Calculated properties

Within SG4, tetragonal ZrTa2Al4 in I4/mmm is found to have a conventional cell volume of 241.6 Å³ and a number of formula units Z of 2.
Within PET-OMAD-S (machine-learned potential), hexagonal CaAuAs in P-62m is found to have a conventional cell volume (Z = 3) of 183.9 Å³.